Calculated properties

Task: estimate the r2SCAN+rVV10 result for Ba6AsTe2Cl3 (C2/m, #12).
Answer: volume 36.4 Å³/atom

Q: What does r2SCAN+U give for CoV3O8 (P1)?
A: The electrons per atom (filled shells, Co 3d) is 7.1, the band centre from the valence band top (filled shells, Co 3d) is -3.75 eV, the electrons per atom (filled shells, V 3d) is 2.9, the band centre from the valence band top (filled shells, V 3d) is -5.02 eV, the electrons per atom (filled shells, O 2p) is 4.8 and the band centre from the valence band top (filled shells, O 2p) is -4.37 eV.

Q: What does hybrid DFT (HSE06) give for CeTaSbO (P4/nmm, #129)?
A: The volume is 20.8 Å³/atom.

Q: What does DFT (r2SCAN) give for La3Rh4Sn4 (I-43m, #217)?
A: The net moment is 0.10 μB/atom.

Task: estimate the DFT (r2SCAN) result for Zn4BeO5 (Cmc2_1, #36).
Answer: volume 10.6 Å³/atom

Task: estimate the r2SCAN+SOC result for electrons in CsAlBr4 (Pnma).
Answer: Seebeck coefficient at 600 K (doping 1e+18 per cm³) -466 μV/K, Seebeck coefficient at 600 K (doping 1e+19 per cm³) -272 μV/K and Seebeck coefficient at 600 K (doping 1e+20 per cm³) -108 μV/K

Q: What does strained cells' levels (r2SCAN, without spin-orbit coupling) give for Te8Se (C2, #5) (temperature: 300, bands: hse06, carriers: holes, doping: 19)?
A: The holes' deformation potential is 2.5 eV.

Q: What does DFT (r2SCAN) give for Cu5TeS4 (P1)?
A: The energy of formation is -0.24 eV/atom.

Task: estimate the r2SCAN+rVV10 result for KGaAl2I8 (P-3, #147).
Answer: quadrupole coupling size (Ga) 2.15 MHz, highest NQR line (Ga) 1.08 MHz, field gradient Vzz (Al) -0.174 ×10²¹ V/m², field gradient's asymmetry (Al) 0.00, quadrupole coupling size (Al) 0.617 MHz and highest NQR line (Al) 0.185 MHz

Task: estimate the DFT (r2SCAN) result for CaLa4Cu6S10 (P-1, #2).
Answer: distance to the next valence band 0.02 eV

Q: What does DFT (r2SCAN) give for W5Mo7 (P2/m, #10)?
A: The density is 13.98 g/cm³, the energy above competing phases is 6 meV/atom, the cohesive energy is 6.60 eV/atom and the states at Fermi level is 0.50 per eV per atom.

Task: estimate the HSEsol result for FeAl2O4 (Fd-3m, #227).
Answer: elastic constant C33 285 GPa, elastic constant C44 125 GPa and elastic constant C66 125 GPa
Experiment gives it a C44 of 133.5 GPa (hercynite, spinel, single crystal, 298 K).

Q: What does DFT (r2SCAN) give for Ag2GeO2F2 (C2/m, #12) (remark: has imaginary modes)?
A: The electronic permittivity is 4.24, the refractive index is 2.06, the birefringence is 0.100, the reflectance below the gap is 0.120, the electronic polarisability is 10.5 Å³ per formula unit and the highest polar longitudinal frequency is 624 cm-1.

Task: estimate the r2SCAN+rVV10 with HSE06 band edges result for a B1 MgO(100)/cubic SiC2N4(100) stack.
Answer: valence offset (film less substrate) -0.892 eV and conduction offset (film less substrate) 0.238 eV

Q: What does r2SCAN+rVV10 give for a configurationally random alloy of AgIn(Se0.625S0.375)2 (I-42d, #122)?
A: The volume is 26.2 Å³/atom.

Q: What does PBEsol+DMFT give for V2TiS4Se2 (P3m1, #156) (on the lattice of V2CrS4Se2)?
A: The largest lasting moment of a d shell in the paramagnet is 0.485 μB, the largest instantaneous moment of a d shell is 1.816 μB and the mass enhancement of the quasiparticles is 1.390.

Q: What does DFT (r2SCAN) give for Sc2Ir2Ga3 (C2/m, #12)?
A: The electrons per atom (filled shells, Sc 3d) is 1.8, the band centre from the Fermi level (filled shells, Sc 3d) is -2.39 eV, the electrons per atom (filled shells, Ir 5d) is 8.1, the band centre from the Fermi level (filled shells, Ir 5d) is -2.98 eV, the electrons per atom (filled shells, Ga 4s) is 1.1 and the band centre from the Fermi level (filled shells, Ga 4s) is -7.12 eV.

Task: estimate the r2SCAN+rVV10 result for Mg3VN2Se2 (P2_1/m, #11).
Answer: calculated band gap 0.32 eV

Q: What does DFT (r2SCAN) give for trigonal Rb2GeF6?
A: The electron density of states mass is 0.61 m_e, the effective density of conduction states at 300 K is 1.2e+19 per cm³, the distance to the next conduction band is 3.46 eV, the hole mass is 23 m_e, the hole density of states mass is 36 m_e and the effective density of valence states at 300 K is 5.4e+21 per cm³.

Q: What does DFT (PBEsol) give for BaSr2GaO (P4/mmm, #123)?
A: The lowest optical phonon at the zone centre (negative if imaginary) is 54.30 cm⁻¹.

Q: What does r2SCAN+SOC give for Y12Fe6Sb (Im-3, #204)?
A: The orbital moments (spins along a, Y) is -0.003 μB and the orbital moments (spins along a, Fe) is 0.040 μB.

Q: What does a hydrogen-like model (on r2SCAN+rVV10's band mass) give for Te-site N in ScSb3Te6 (R-3m, #166) (remark: a hydrogen-like estimate)?
A: The defect's acceptor level by HSE06, above the valence-band top is 0.00 eV and the defect's deepest level by HSE06, from the nearer band edge is 0.00 eV.

Q: What does r2SCAN+rVV10 give for amorphous B68H32 at 1.469 g/cm³ (remark: a learned potential made the glass)?
A: The pressure is 0.0 GPa.

Q: What does DFT (r2SCAN) give for CaScPd (P4/nmm)?
A: The colour CIELAB (L*) is 78, the colour CIELAB (a*) is 4, the colour CIELAB (b*) is 16 and the colour CIELAB (C*) is 16.